DFT results

Formula; Space group; Case; Theory; Remark; Result
intermetallic LaAg3In2; Cmmm, orthorhombic; -; r2SCAN meta-GGA; -; "R(450 nm) 51 %; R(550 nm) 56 %; R(633 nm) 62 %; R(650 nm) 62 %"
K6O2Te; P-31m, trigonal; -; DFT (PBEsol); -; formation energy from the elements -1.0 eV/atom
intermetallic BaSrCaMg; P4mm, tetragonal; -; r2SCAN meta-GGA; -; "elastic stiffness constant C11 24.1 GPa; elastic stiffness constant C12 8.1 GPa; elastic stiffness constant C13 13.9 GPa; elastic stiffness constant C33 16.1 GPa; elastic stiffness constant C44 14.4 GPa; elastic stiffness constant C66 13.1 GPa"
YAuAl; P-62m; -; r2SCAN meta-GGA; -; "yttrium electric field gradient (Vzz) 3.31 ×10²¹ V/m²; quadrupole asymmetry parameter for yttrium 0.82; aluminum electric field gradient (Vzz) 0.84 ×10²¹ V/m²; quadrupole asymmetry parameter for aluminum 0.16; size of the Al NMR quadrupolar coupling CQ 2.97 MHz; Al NQR frequency ν_NQR (highest line) 0.885 MHz"
MgPb2SnTe4 (magnesium lead tin telluride); C2/m, monoclinic; -; DFT (PBEsol); -; "transverse elastic wave velocity in the polycrystal 1.855 km s⁻¹; Debye temperature from elastic constants 195.8 K"
Ca2PbF8 (calcium lead fluoride); C2/m, monoclinic; -; HSE06 hybrid DFT; -; calculated band-gap energy 4.8 eV
Hg4TeSe3; P-43m, cubic; -; PBEsol+D3(BJ); -; E_mix (ref. HgTe and HgSe, both F-43m) 7.564 meV atom⁻¹
SnPbSi4C2Ge4; Cm; -; SevenNet-0 (machine-learned potential); -; formation energy from the elements 0.4 eV/atom
antiperovskite Nd3PbN; Pm-3m; -; r2SCAN+rVV10; -; "R(450 nm) 45 %; R(550 nm) 44 %; R(633 nm) 48 %; R(650 nm) 47 %"
intermetallic Ba3Ca2Ag4; C2/m, monoclinic; -; r2SCAN meta-GGA; -; "μ0M 0.021 T; spin polarisation at the Fermi level 13 %"
intermetallic FeNi4Ru; P-1, triclinic; -; r2SCAN meta-GGA; -; DOS at the Fermi level 0.93 per eV per atom
Sc4NSe3; Cmmm, orthorhombic; -; HSE06 hybrid DFT; -; average volume per atom 18 Å³ per atom
ScB2C; Pbam; -; r2SCAN meta-GGA; -; "real part of the dielectric function at 633 nm 1.2; ε2 at 633 nm 9.0"
PmSnSbO6; P-31c, trigonal; -; r2SCAN shifted to the HSE06 gap; -; "refractive index for 589 nm light polarised normal to the c axis 1.91; real part of the refractive index for E ∥ c at 589 nm 1.87"
Zr0.75Ti0.25O2; P21/c, monoclinic; disordered solid solution; HSE06 hybrid DFT; -; calculated Eg^SOC 4.44 eV
intermetallic TaNb6Mo2; C2/m, monoclinic; (001) surface, 9.2 Å thick; r2SCAN meta-GGA; -; surface energy per unit area 2.5 J/m2
Mn(SO4)F; C2/c, monoclinic; -; r2SCAN+U; -; average volume per atom 16 Å³ per atom
Ag3TeS3I; R3m, rhombohedral; -; r2SCAN+rVV10; -; "formation energy relative to the convex hull 21 meV atom⁻¹; atomization energy per atom 2.95 eV/atom; calculated density 5.37 g/cm³; E_form (SOC) -0.102 eV/atom"
CrMnSb2 (chromium manganese antimonide); P-3m1, trigonal; -; r2SCAN meta-GGA; -; "mean Bader charge on chromium atoms 0.74 e; mean Bader charge on manganese atoms 0.71 e; mean Bader charge on antimony atoms -0.73 e"
vertical Bi2Se3/HfS2 heterostructure of monolayers; -; -; HSE06 with r2SCAN's spin-orbit shift; -; "calculated band gap Eg of HfS2 2.01 eV; calculated band gap Eg of Bi2Se3 0.915 eV"
In3AlP2Sb2; P3m1, trigonal; -; B3PW91; -; calculated min. direct gap 0.569 eV
Mg2Cd2TeSe3; C2, monoclinic; -; r2SCAN meta-GGA; -; "index of refraction (polarization at polar angle 63° from z, azimuth 180° from x) 2.325; index of refraction for b-polarized light 2.326; index of refraction (polarization at polar angle 27° from z, azimuth 0° from x) 2.329"
intermetallic CaMg11Al; C2/m, monoclinic; -; r2SCAN meta-GGA; -; "real part of the dielectric function at 633 nm -28; ε2 at 633 nm 16"
WGeO4; Pnna, orthorhombic; -1% equibiaxial strain in (001); PET-MAD-S 1.6 (machine-learned potential); -; average volume per atom 13 Å³ per atom
Y4ZnIn3; P4/mmm; -; r2SCAN meta-GGA; -; "unscreened Drude ħω_p 3.11 eV; minimum unscreened plasma energy over polarizations 2.51 eV; lowest plasmon frequency 12.55 eV; −ε′/ε″ (633 nm) 0.06; solar absorptance of an opaque sample 42 %; luminous transmittance of a 10 nm thick film 19 %"
Tl2SbCl3F2; P-1; -; r2SCAN+rVV10; -; calculated band-gap energy 3.1 eV
Bi5Ru2O12 (bismuth ruthenium oxide); C2/m, monoclinic; -; r2SCAN meta-GGA; -; bulk elastic modulus 118 GPa
intermetallic BaRhPd2Ga4; R-3m, rhombohedral; -; r2SCAN meta-GGA; -; "elastic stiffness constant C11 160 GPa; elastic stiffness constant C12 73.5 GPa; elastic stiffness constant C13 47.1 GPa; elastic stiffness constant C33 110 GPa; elastic stiffness constant C44 37.1 GPa; elastic stiffness constant C14 -22.3 GPa"
Ca3Ce2TiP6 (calcium cerium titanium phosphide); C2/m, monoclinic; -; r2SCAN meta-GGA; -; "DOS effective mass md* of the conduction band 1.1 m₀; effective DOS Nc (T = 300 K) 2.8e+19 cm⁻³; gap to the next-higher conduction band 0.10 eV; valence-band hole effective mass 0.92 m₀; valence-band density-of-states effective mass 1.5 m₀; effective density of states in the valence band at 300 K 4.5e+19 cm⁻³"
Nd2MgRuO6; P21/c; -; r2SCAN meta-GGA; -; elastic stiffness constant C46 -3.5 GPa
Ti3Ir2NiInAl2; Amm2, orthorhombic; -; SevenNet-l3i5 (machine-learned potential); -; lowest zone-center optical phonon frequency (negative if imaginary) 64.55 cm⁻¹
Dy2NiPtO6 (dysprosium nickel platinum oxide); P21/c, monoclinic; -; r2SCAN+U; 4f moments left out; "highest magnetic moment on any atom 1.66 Bohr magnetons; μ0M 0.20 T; energy by which FM order is favored over the best competing order 1 meV per magnetic atom"